DFT results

[r²SCAN] monoclinic Pb2Ti4O9F2 in No. 12: vibrational contribution to the free energy at 50 K = 61 meV atom⁻¹, vibrational contribution to the free energy at 100 K = 59 meV atom⁻¹, vibrational contribution to the free energy at 200 K = 47 meV atom⁻¹, vibrational contribution to the free energy at 298 K = 28 meV atom⁻¹, vibrational contribution to the free energy at 600 K = -68 meV atom⁻¹, vibrational contribution to the free energy at 1000 K = -251 meV atom⁻¹
[r²SCAN+rVV10] CdSbAt in P21/m: electric field gradient (EFG) Vzz at astatine nuclei = -73.2 ×10²¹ V/m², EFG asymmetry parameter η at the At site = 0.01